- Zr5Ti7O24 (space group Pc), neutral Zr vacancy, site 2a at 0 0.08 0, Zr-rich: r2SCAN meta-GGA ΔM_net 0.0 μB
- Cs2CrVBr6 (space group No. 12): r2SCAN+U+rVV10 ΔEf -1.5 eV/atom